Calculations on Sc₃MoO₆ (R3̄, rhombohedral) with r²SCAN+U yield a C_V at 50 K of 14 J/(mol K), a C_V at 100 K of 60 J/(mol K), a C_V at 200 K of 146 J/(mol K), a C_V at 298 K of 190 J/(mol K), a C_V at 600 K of 232 J/(mol K) and a C_V at 1000 K of 243 J/(mol K). With r2SCAN, we obtain for LaIrP₂ (R3̄m, rhombohedral) an E_hull of 78 meV/atom, a crystal binding energy relative to isolated atoms of 5.67 eV per atom, a Fermi-level density of states of 0.007 per eV per atom, a γ_band of 0.064 mJ/(mol K²), a calculated density of 8.72 g/cm3 and a heat of formation with spin-orbit effects included of -1.210 eV per atom. With r2SCAN, we obtain for protoenstatite (MgSiO₃) a phonon entropy at 50 K of 2.0 J/(mol K), a phonon entropy at 100 K of 11.5 J/(mol K), a phonon entropy at 200 K of 40.0 J/(mol K), a phonon entropy at 298 K of 68.0 J/(mol K), a phonon entropy at 600 K of 135.0 J/(mol K) and a phonon entropy at 1000 K of 193.0 J/(mol K). Experiment gives MgSiO3 (phase not stated) a standard entropy of 16.2 cal/(mol K) (298 K). Calculations on LaCo₂Zn₉ (I4₁/amd, tetragonal) with r2SCAN yield an E_hull of 42 meV/atom, a crystal binding energy relative to isolated atoms of 2.42 eV per atom, a Fermi-level density of states of 0.44 per eV per atom, a γ_band of 12.6 mJ/(mol K²) and a calculated density of 7.69 g/cm3. Calculations on Sr2CuO2Cl (R-3m) with r2SCAN yield a phonon entropy at 50 K of 21.6 J/(mol K), a phonon entropy at 100 K of 64.8 J/(mol K), a phonon entropy at 200 K of 133.8 J/(mol K), a phonon entropy at 298 K of 183.6 J/(mol K), a phonon entropy at 600 K of 280.8 J/(mol K) and a phonon entropy at 1000 K of 355.2 J/(mol K). Calculations on NiAs-type CuSn (P63/mmc) with r2SCAN yield a C_V at 50 K of 20.2 J/(mol K), a C_V at 100 K of 37.2 J/(mol K), a C_V at 200 K of 46.0 J/(mol K), a C_V at 298 K of 48.2 J/(mol K), a C_V at 600 K of 49.4 J/(mol K) and a C_V at 1000 K of 49.8 J/(mol K). Calculations on tetragonal PdO with PBEsol+DMFT yield an electronic specific-heat coefficient γ of 0.988 mJ/(mol K²). Calculations on SrMg₂Bi₂ (P3̄m1, trigonal) with r²SCAN+rVV10 yield a phonon entropy at 50 K of 35.5 J/(mol K), a phonon entropy at 100 K of 86.5 J/(mol K), a phonon entropy at 200 K of 158.5 J/(mol K), a phonon entropy at 298 K of 205.5 J/(mol K), a phonon entropy at 600 K of 290.5 J/(mol K) and a phonon entropy at 1000 K of 354.0 J/(mol K). Calculations on bcc Mg with r2SCAN yield an E_hull of 29 meV/atom, a crystal binding energy relative to isolated atoms of 1.68 eV per atom, a Fermi-level density of states of 0.38 per eV per atom, a γ_band of 0.90 mJ/(mol K²) and a calculated density of 1.79 g/cm3. In experiments on Mg (P63/mmc), the Sommerfeld coefficient is 1.36 mJ/(mol K²) (low-temperature specific heat) and the density is 1.738 g/cm³ (near STP). In experiments on Mg (hexagonal, P63/mmc), the cohesive energy is 1.51 eV per atom. Calculations on 1T-VS₂ with r²SCAN+DMFT at 600 K with a fixed double counting yield a proportion of states on the magnetic ions at the poorer edge of the DMFT band gap, defined as 0 if the gap is absent or set by a broad band of 0.00 % and an electronic heat capacity coefficient by DMFT of 9.6 mJ/(mol K²). With r2SCAN, we obtain for La₃Ni₄Ga₂ (C2/m, monoclinic) a C_V at 50 K of 101.7 J/(mol K), a C_V at 100 K of 172.8 J/(mol K), a C_V at 200 K of 208.8 J/(mol K), a C_V at 298 K of 216.9 J/(mol K), a C_V at 600 K of 222.3 J/(mol K) and a C_V at 1000 K of 224.1 J/(mol K). With r²SCAN+rVV10, we obtain for Ba₄AuGa (P4/mmm, tetragonal) an E_hull of 15 meV/atom, a crystal binding energy relative to isolated atoms of 3.05 eV per atom, a Fermi-level density of states of 0.73 per eV per atom, a γ_band of 10.38 mJ/(mol K²), a calculated density of 5.37 g/cm3 and a heat of formation with spin-orbit effects included of -0.420 eV per atom.